HSE gives BaPtIn3 (space group I4mm) a volume of the conventional unit cell (Z = 2) of 270.9 Å³. vdW-DF-C09 predicts that Ag3KO6Rb2 (space group #10) has a volume of the unit cell (Z = 1) of 198.9 Å³. r²SCAN+rVV10 predicts that C21N (space group P-1) has a unit cell volume of 380.2 Å³ and a number of atoms in the cell of 44. GGA-PBEsol gives Cu10HfSr (space group #191) a unit cell volume (Z = 1) of 169.8 Å³ and a volume per atom of 14.15 Å³. vdW-DF2 predicts that I6PtSn (space group #146) has a cell volume (hexagonal axes) of 1034 Å³ and a number of formula units Z of 3. BLYP predicts that O5Sc2Sr2 (space group #123) has a unit cell volume of 137.2 Å³, a number of atoms in the cell of 9 and a volume per atom of 15.24 Å³. MACE-MPA-0 (machine-learned potential) predicts that Co3Ni2Si10 (space group #12) has a unit-cell volume of 393.1 Å³ and a number of formula units Z of 2. r²SCAN gives WMoPt2 (space group Pmm2) a unit cell volume of 60.75 Å³ and a number of atoms in the cell of 4. PET-OMat-S (machine-learned potential) predicts that AlAuMnRu (space group #216) has a volume of the conventional unit cell (Z = 4) of 236.3 Å³ and a volume per atom of 14.77 Å³. GGA-PBEsol predicts that BaPtTe (space group P-6m2) has a conventional cell volume of 84.23 Å³ and a number of atoms in the cell of 3. r²SCAN+rVV10 gives CoCs4I2Te2 (space group #71) a unit-cell volume of 1611 Å³ and a number of atoms in the cell of 36. r²SCAN predicts that MgCdTe2 (space group Pmc21) has a unit cell volume of 275.9 Å³ and a number of formula units Z of 2. r²SCAN predicts that Eu4PdPt3 (space group Pmm2) has a volume of the conventional unit cell of 194.8 Å³, a number of atoms in the cell of 8 and a volume per atom of 24.35 Å³. DFT-LDA predicts that As3Ga7Sb4 (space group #160) has a unit cell volume (hexagonal axes, 42 atoms) of 1080 Å³. GGA-PBEsol predicts that FOY (space group #70) has a unit cell volume of 625.0 Å³ and a number of atoms in the cell of 48. DFT-LDA predicts that SnGe (space group P-6m2) has a volume of the unit cell of 217.7 Å³ and a number of formula units Z of 4. r²SCAN predicts that Y3Rh2Si3 (space group Cmcm) has a volume of the conventional unit cell of 611.8 Å³, a number of atoms in the cell of 32 and a volume per atom of 19.12 Å³. PET-OMat-S (machine-learned potential) predicts that MgMnCo2 (space group R-3m) has a unit cell volume (hexagonal axes, Z = 3) of 145.4 Å³. GGA-PBEsol gives phase III KNO3 a unit cell volume (hexagonal axes, Z = 3) of 230.2 Å³. HSE predicts that GeO5Tm2 (space group #15) has a volume of the conventional unit cell (64 atoms) of 876.8 Å³. r²SCAN+rVV10 predicts that B4FeU (space group #55) has a volume of the unit cell (24 atoms) of 228.0 Å³. r²SCAN gives Al2Ni4Sc3 (space group #12) a volume of the unit cell of 279.4 Å³ and a number of atoms in the cell of 18. PET-OMat-S+D3(BJ) (machine-learned potential) predicts that InGaO3 (space group Cmc21) has a cell volume V of 256.7 Å³ and a number of formula units Z of 4. MACE-MPA-0 (machine-learned potential) predicts that rock-salt SnTe (space group #225) has a unit cell volume of 261.8 Å³, a number of formula units Z of 4 and a volume per atom of 32.72 Å³.